Simulation summary

In2STe2 (I41md); AM05; unit cell volume (20 atoms): 818.9 Å³
Pt₂Ag₃Au₃ (Fmmm); DFT-PBEsol; unit cell volume: 520.5 Å³; number of formula units Z: 4
IrO2 (P42/mnm); vdW-DF-C09; unit cell volume (6 atoms): 63.58 Å³
PdAl (P213); DFT-PBEsol; unit cell volume (8 atoms): 114.2 Å³